Within r2SCAN with HSE06 band edges, a native Al interstitial in orthorhombic Al$_{2}$Sr$_{2}$O$_{5}$ (Ima2) (remark: further charges may be stable) is found to have an emission width at 300 K (hole capture at charge +1) of 0.91 eV.
Antisite Bi on the Lu sublattice in monoclinic BiLuO$_{3}$ (C2/c) (site 4c at 0.25 0.25 0) was studied in r2SCAN with HSE06 band edges (remark: further charges may be stable), where its emission width at 300 K (electron capture at charge +2) equals 0.71 eV.
Within r2SCAN with HSE06 band edges, a vacancy on the O sublattice in orthorhombic bismuth orthotantalate (Pnna) (site 8e at 0.14 0.7 0.01) (remark: further charges may be stable) is found to have an emission width at 300 K (hole capture at charge -2) of 0.58 eV.
Within r2SCAN with HSE06 band edges, a native Zr interstitial in orthorhombic strontium hexafluorozirconate (Cmme) (remark: further charges may be stable) is found to have an emission width at 300 K (hole capture at charge +3) of 0.80 eV.
A native C interstitial in wurtzite carborundum was studied in r2SCAN with HSE06 band edges, where its emission width at 300 K (electron capture at charge +1) equals 0.54 eV.
Within r2SCAN+rVV10 with HSE06 band edges, a vacancy on the Se sublattice in monoclinic SnLi$_{2}$Se$_{3}$ (Cc) (site 4a at 0.12 0.1 0.37) (remark: further charges may be stable) is found to have an emission width at 300 K (electron capture at charge +1) of 0.46 eV.
Within r2SCAN with HSE06 band edges, Al on Ti's site in pre-perovskite PbTiO3 (I4/m) (remark: further charges may be stable) is found to have an emission width at 300 K (electron capture at charge 0) of 0.61 eV.
A Te dopant on an I site in tetragonal thulium oxide iodide (P4/nmm) was studied in r2SCAN+rVV10 with HSE06 band edges, where its emission width at 300 K (electron capture at charge 0) equals 0.46 eV.
Interstitial Cu in ZrO2 (P42/nmc) was studied in r2SCAN with HSE06 band edges (remark: further charges may be stable), where its emission width at 300 K (electron capture at charge +2) equals 0.71 eV.
O vacancy in Hf3O3N2 (Cmcm) (site 8f at 0 0.04 0.12) was studied in r2SCAN with HSE06 band edges (remark: further charges may be stable), where its emission width at 300 K (electron capture at charge +2) equals 0.59 eV.
Within r2SCAN with HSE06 band edges, N on O's site in Ga3AlO6 (P-1) (site 2i at 0.45 0.35 0.94) (remark: further charges may be stable) is found to have an emission width at 300 K (electron capture at charge 0) of 0.72 eV.
P on Ga's site in wurtzite GaP (P63mc) was studied in r2SCAN with HSE06 band edges, where its emission width at 300 K (electron capture at charge +1) equals 0.37 eV.
Within r2SCAN with HSE06 band edges, a La dopant on a Sr site in monoclinic MgSrB$_{2}$O$_{5}$ (P2$_{1}$/c) is found to have an emission width at 300 K (hole capture at charge -1) of 1.10 eV.
Antisite Zn on the S sublattice in 6H-zinc monosulfide (site 2b at 1/3 2/3 0.96) was studied in HSE06 (remark: further charges may be stable), where its emission width at 300 K (hole capture at charge +1) equals 0.43 eV.
A Mo dopant on a vanadium site in zircon-type yttrium vanadate was studied in HSE06 (remark: further charges may be stable), where its emission width at 300 K (hole capture at charge 0) equals 0.81 eV.
A lattice vacancy in α-rhombohedral elemental boron (site 18h at 0.14 0.86 0.14) was studied in r2SCAN with HSE06 band edges, where its emission width at 300 K (electron capture at charge 0) equals 0.32 eV.